Computed values

formula  symmetry  measured  theory  heat of formation [eV/atom]
HfZr2AlN4  I-4m2, no. 119  -  PBEsol  -1.63
LiYGe  Pnma  -  r2SCAN  -0.81
Fe2RuRh  Fm-3m, no. 225  -  r2SCAN  -0.09
ThTc2Ru2B4  P42, no. 77  -  PBEsol  -0.46
LiAlF4  P3121, no. 152  -  r²SCAN+rVV10  -3.54
SnGe8Si  Cm  -  r2SCAN  0.03
monoclinic CuF2  P21/c, no. 14  formation enthalpy -542.7 kJ/mol (298 K)  r²SCAN+rVV10  -1.85
Y2Fe3Co14  R-3m, no. 166  -  r2SCAN  -0.08